{"compound": "Ba-Ni-In compound BaNiIn", "space_group": "P-6m2, no. 187", "method": "HSEsol", "electronic density of states near the Fermi level (within about 0.2 eV) [states/eV per atom]": 0.720, "mean Fermi speed [10⁵ m/s]": 4.525}
{"compound": "yttrium scandium arsenide (YScAs)", "space_group": "P4/nmm, no. 129", "system": "(100) surface plane, 4.1 Å thin film", "method": "DFT (r2SCAN)", "electronic density of states near the Fermi level (within about 0.2 eV) [states/eV per atom]": 1.311}
{"compound": "SnV3CGe3", "space_group": "P3m1, no. 156", "system": "in the unit cell of SnSi3CGe3", "method": "AM05", "electronic density of states near the Fermi level (within about 0.2 eV) [states/eV per atom]": 1.039, "spin polarization P close to the Fermi level [%]": 29.67, "largest local spin magnetic moment μ_spin [Bohr magnetons]": 1.128}
{"compound": "Ti-Pd-Ni-Al compound Ti2PdNi3Al2", "space_group": "P3m1, no. 156", "system": "under uniaxial strain of -2% in the [1-100] direction", "method": "DFT (PBEsol)", "electronic density of states near the Fermi level (within about 0.2 eV) [states/eV per atom]": 0.702, "elastic strain energy [meV atom⁻¹]": 3.602, "stress along the uniaxial loading direction (positive for tension) [GPa]": -4.071}